Calculated properties

When RbBaPuCl6 (P-31c) is calculated with r2SCAN+rVV10, the unit-cell volume (18 atoms) is 640.8 Å³ and the volume per atom is 35.60 Å³.
We ran r2SCAN on TaMoB (Fmmm) and found that its volume of the unit cell (24 atoms) is 308.2 Å³.
When Zn2SSe (P3m1) is calculated with RPBE, the unit cell volume is 90.78 Å³, the number of formula units Z is 1 and the volume per atom is 22.69 Å³.
When skippenite (Bi2Se2Te) is calculated with rVV10, the unit cell volume (hexagonal axes) is 478.4 Å³, the number of atoms in the cell is 15 and the volume per atom is 31.89 Å³.
We ran LDA on PuFe2Si2 (I4/mmm) (remark: not the ground state) and found that its cell volume V (Z = 2) is 139.9 Å³ and its volume per atom is 13.99 Å³.
We ran TPSS on MgCdAgInS4 (Cm) and found that its volume of the unit cell (Z = 2) is 397.3 Å³.
We ran PBEsol on TiNiSi2 (P4/mmm) and found that its cell volume V is 49.74 Å³ and its number of atoms in the cell is 4.
We ran r2SCAN on LiTaCoAl (F-43m) and found that its volume of the unit cell is 205.5 Å³, its number of atoms in the cell is 16 and its volume per atom is 12.84 Å³.
When USi2 (I41/amd) is calculated with PBE, the unit cell volume (Z = 4) is 216.7 Å³.
We ran PBEsol on KTaO3 (Pm-3m) and found that its cell volume is 63.53 Å³ and its number of formula units Z is 1.
When gaspéite (NiCO3) is calculated with PBEsol, at 300 K with vibrations, on the crystal relaxed again in that, the conventional cell volume (hexagonal axes) is 266.1 Å³ and the number of formula units Z is 6.
When ZnIn2S4 (C2) is calculated with r2SCAN, the unit cell volume (14 atoms) is 338.3 Å³.